Within OFR2, half-Heusler InLiGe is found to have a volume of the conventional unit cell of 247.1 Å³ and a number of atoms in the cell of 12.
Within r²SCAN+U+rVV10, FeNa6Br2Cl6 [Fm-3m, no. 225] is found to have a volume of the conventional unit cell (Z = 4) of 1432 Å³.
Ta2Mn [I4/mmm] was studied in r²SCAN+rVV10, where its volume of the conventional unit cell (Z = 2) equals 92.19 Å³ and its volume per atom equals 15.36 Å³.
Ni2Fe4Ti3Hf3 [I4/mmm, no. 139] was studied in DFT-r2SCAN, where its volume of the conventional unit cell equals 340.7 Å³ and its number of formula units Z equals 2.
ordered In0.75Ga0.25As0.25Sb0.75 [R3m, no. 160] was studied in BLYP, where its volume of the conventional unit cell (hexagonal axes, 24 atoms) equals 852.4 Å³.
Within DFT-r2SCAN, IrCoHf2As2 [Pm, no. 6] is found to have a volume of the conventional unit cell (24 atoms) of 419.5 Å³.
AgRh5La8 [I-4, no. 82] was studied in DFT-r2SCAN, where its volume of the conventional unit cell equals 748.7 Å³ and its number of atoms in the cell equals 28.
ordered In0.6Al0.4Sb [Imm2, no. 44] was studied in PET-MAD-S 1.6+D3(BJ) (machine-learned potential), where its volume of the conventional unit cell (20 atoms) equals 642.5 Å³.
Within DFT-PBEsol, ZnSc6Te2 [P-62m, no. 189] is found to have a volume of the conventional unit cell (9 atoms) of 193.7 Å³.
Within PET-MAD-S 1.6 (machine-learned potential), Ga7N5P2 [I-4m2, no. 119] is found to have a volume of the conventional unit cell of 379.4 Å³ and a number of formula units Z of 2.
Within DFT-HSE06, C3H9Br2IO [C2/c, no. 15] is found to have a volume of the conventional unit cell of 2017 Å³, a number of formula units Z of 8 and a volume per atom of 15.76 Å³.
Within DFT-PBE, ZrTi2Ba3O9 [Amm2, no. 38] is found to have a volume of the conventional unit cell of 415.5 Å³ and a number of formula units Z of 2.